Calculated properties

formula & symmetry & system & theory & electronic heat capacity coefficient [mJ/(mol K²)] \\
\hline
Fe₆GeSi & No. 200 & (1+1) SL & PBEsol+DMFT & 159.84 \\